Calculated properties

r2SCAN meta-GGA run on In₂Ir₂B [Immm] finished: elastic stiffness constant C11 = 268 GPa, elastic stiffness constant C12 = 94.7 GPa, elastic stiffness constant C13 = 131 GPa, elastic stiffness constant C22 = 324 GPa, elastic stiffness constant C23 = 89.1 GPa, elastic stiffness constant C33 = 258 GPa
r2SCAN meta-GGA run on SnTi₄N₂Se [P6̄m2] finished: elastic stiffness constant C11 = 280 GPa, elastic stiffness constant C12 = 101 GPa, elastic stiffness constant C13 = 92.0 GPa, elastic stiffness constant C33 = 300 GPa, elastic stiffness constant C44 = 102 GPa
r2SCAN meta-GGA run on monoclinic vaterite (CaCO₃) [C2/c] finished: elastic stiffness constant C44 = 19.7 GPa, elastic stiffness constant C55 = 33.1 GPa, elastic stiffness constant C66 = 22.2 GPa, elastic stiffness constant C15 = -7.4 GPa, elastic stiffness constant C25 = -4.4 GPa, elastic stiffness constant C35 = -6.7 GPa
r2SCAN meta-GGA run on V₂BaSiO₈ [C2/m] finished: elastic stiffness constant C44 = 45.8 GPa, elastic stiffness constant C55 = 34.6 GPa, elastic stiffness constant C66 = 45.0 GPa, elastic stiffness constant C15 = -23.3 GPa, elastic stiffness constant C25 = -9.3 GPa, elastic stiffness constant C35 = -3.7 GPa